Simulation summary

formula & symmetry & system & functional & remark & formation energy with Fermi level in mid gap [eV] \\
\hline
orthorhombic Bi$_{2}$CaO$_{9}$Ta$_{2}$ & - & F on the O site (F$_{\mathrm{O}}$), site 4a at 0 0.33 0.43, in the growth that favours it most & r2SCAN with HSE06 band edges & further charges may be stable & -0.22 \\
AlInN$_{2}$ & I$\bar{4}$2d & antisite N on the Al sublattice (N$_{\mathrm{Al}}$), in equilibrium with the phases into which the crystal would decompose & r2SCAN with HSE06 band edges & - & 6.52 \\
N$_{3}$Sc$_{2}$Y & P$\bar{3}$m1 & C on the N site (C$_{\mathrm{N}}$), site 1b at 0 0 0.5, in the growth that favours it most & r2SCAN with HSE06 band edges & - & 1.05 \\
As$_{2}$O$_{7}$Zn$_{2}$ & C2/c & interstitial O (O$_{\mathrm{i}}$), in the growth that favours it most & r2SCAN with HSE06 band edges & further charges may be stable & 2.79 \\
Nb$_{3}$O$_{24}$Sc$_{11}$ & P1 & Fe on the Sc site (Fe$_{\mathrm{Sc}}$), site 1a at 0.53 0.28 0.18, in the growth that favours it most & r2SCAN with HSE06 band edges & further charges may be stable & 0.49 \\
Se$_{3}$SiSn & P2$_{1}$/c & Al on the Si site (Al$_{\mathrm{Si}}$), in the growth that favours it most & r2SCAN+rVV10 with HSE06 band edges & further charges may be stable & -0.26 \\
Ba2B4Se13 & P21/c & B vacancy, site 4e at 0.48 0.73 0.4, in the growth that favours it most & r2SCAN with HSE06 band edges & further charges may be stable & 1.41 \\
Ba$_{2}$GaNbO$_{6}$ & Fm$\bar{3}$m & Dy on the Ba site (Dy$_{\mathrm{Ba}}$), in the growth that favours it most & r2SCAN with HSE06 band edges & further charges may be stable & 0.72 \\
ternary skutterudite Ge3Ir2S3 & R-3 & interstitial H, in the growth that favours it most & r2SCAN with HSE06 band edges & - & 0.98 \\
orthorhombic CaO$_{3}$Zr & Pnma & Ca monovacancy (V$_{\mathrm{Ca}}$), in the growth that favours it most & r2SCAN with HSE06 band edges & further charges may be stable & 0.59 \\
KLi$_{4}$NbO$_{5}$ & P$\bar{1}$ & interstitial O (O$_{\mathrm{i}}$), in the growth that favours it most & r2SCAN with HSE06 band edges & - & 1.84 \\
wurtzite OZn & P6$_{3}$mc & Cu on the Zn site (Cu$_{\mathrm{Zn}}$), in the growth that favours it most & r2SCAN with HSE06 band edges & - & 0.87 \\
BiMg2O2(PO4) & Pnma & Mg on Bi's site, in the growth that favours it most & r2SCAN with HSE06 band edges & - & 1.19 \\
cubic F$_{10}$KY$_{3}$ & - & H interstitial (H$_{\mathrm{i}}$), in the growth that favours it most & r2SCAN with HSE06 band edges & - & 0.73 \\
BaCuSe$_{3}$Y & Cmcm & antisite Ba on the Y sublattice (Ba$_{\mathrm{Y}}$), in the growth that favours it most & r2SCAN+rVV10 with HSE06 band edges & - & 1.00 \\
SrCa2O3 & P-3m1 & O vacancy, site 1b at 0 0 0.5, in the growth that favours it most & r2SCAN with HSE06 band edges & further charges may be stable & -0.21 \\